First-principles data

ScCuSe2 (space group Pnma) was studied in PET-OMat-S (machine-learned potential), where its unit cell volume (16 atoms) equals 336.3 Å³.
Within r2SCANh, KAg11V4O16 (space group Pbca) is found to have a cell volume V of 1846 Å³ and a number of formula units Z of 4.
Within SevenNet-0 (machine-learned potential), CaPbZr2O6 (space group Amm2) is found to have a cell volume V of 290.6 Å³, a number of formula units Z of 2 and a volume per atom of 14.53 Å³.
Within MACE-MPA-0 (machine-learned potential), BaEuRu4Al6 (space group P6/mmm) (remark: doubtful: it relaxed to a cell whose proportions differ from the given one's by over 8%) is found to have a unit cell volume of 228.5 Å³, a number of atoms in the cell of 12 and a volume per atom of 19.04 Å³.
CoAl4 (space group R-3m) was studied in DFT (LDA), where its unit cell volume (hexagonal axes, 15 atoms) equals 212.5 Å³ and its volume per atom equals 14.17 Å³.
Within PET-OMat-S (machine-learned potential), CdSnAsSb (space group R3m) is found to have a unit-cell volume (hexagonal axes) of 395.5 Å³ and a number of atoms in the cell of 12.
Within DFT-r2SCAN, LaIr3PtBe4 (space group P4/nmm) is found to have a unit cell volume of 248.6 Å³ and a number of formula units Z of 2.
Within DFT-PBE, fluorite-type niobium dihydride is found to have a volume of the conventional unit cell (Z = 4) of 94.19 Å³ and a volume per atom of 7.849 Å³.
Within DFT-r2SCAN, KAl2F7 (space group Cmmm) is found to have a conventional cell volume of 222.8 Å³ and a number of atoms in the cell of 20.
Within rigid-ion Morse (force field), ilmenite-type calcium stannate is found to have a volume of the conventional unit cell (hexagonal axes, Z = 6) of 401.2 Å³.
Within DFT-PBEsol, Sr2HfNbO6 (space group P4/mmm) is found to have a volume of the conventional unit cell of 134.3 Å³, a number of formula units Z of 1 and a volume per atom of 13.43 Å³.
lithium hafnate (space group C2/c) was studied in DFT-HSE06, where its volume of the unit cell (24 atoms) equals 240.0 Å³.
YAl3N4 (space group Pmmm) was studied in DFT-PBEsol, where its unit cell volume equals 80.20 Å³ and its number of atoms in the cell equals 8.
Within DFT-r2SCAN, CaMg3La2 (space group P4/mmm) is found to have a cell volume of 189.5 Å³, a number of formula units Z of 1 and a volume per atom of 31.58 Å³.
Within SevenNet-0 (machine-learned potential), zirconium titanate (space group I4_1/a) is found to have a volume of the unit cell (24 atoms) of 264.8 Å³.
Within r2SCAN+rVV10, CsAuI2Cl (space group I4/mmm) is found to have a cell volume (Z = 4) of 737.4 Å³.
Mg2AsCl (space group P3m1) was studied in MACE-MPA-0+D3(BJ) (machine-learned potential), where its unit-cell volume equals 90.97 Å³ and its number of formula units Z equals 1.
Within HSEsol, RbAuSe2 (space group Pmmm) is found to have a cell volume (Z = 1) of 125.2 Å³.
Ca3Sc2S5 (space group C2/m) was studied in r2SCAN+rVV10, where its conventional cell volume equals 810.8 Å³ and its number of atoms in the cell equals 40.
CaLaCrVO6 (space group Pc) was studied in r2SCAN+U, where its volume of the unit cell equals 226.2 Å³ and its number of formula units Z equals 2.
Within r2SCAN+D3(BJ)+SOC, CuGa2AsS2 (space group I-4m2) is found to have a volume of the unit cell of 235.9 Å³, a number of formula units Z of 2 and a volume per atom of 19.66 Å³.
Within HSE12, Co6SiGe2 (space group P-62m) (remark: doubtful) is found to have a volume of the unit cell (9 atoms) of 116.8 Å³.
Within PET-MAD-S 1.6 (machine-learned potential), Hg3Zn2Se5 (space group Imm2) is found to have a unit cell volume of 534.0 Å³ and a number of formula units Z of 2.
ScBiO3 (space group C2/m) was studied in N12, where its cell volume V (Z = 4) equals 280.8 Å³.